Within r²SCAN+rVV10, triclinic TlC<sub>6</sub>OF<sub>5</sub> in P-1 is found to have a stiffness matrix element C<sub>24</sub> of -7.9 GPa, a stiffness matrix element C<sub>25</sub> of -3.3 GPa, a stiffness matrix element C<sub>26</sub> of 6.9 GPa, a stiffness matrix element C<sub>34</sub> of -3.3 GPa, a stiffness matrix element C<sub>35</sub> of 7.5 GPa and a stiffness matrix element C<sub>36</sub> of 1.8 GPa.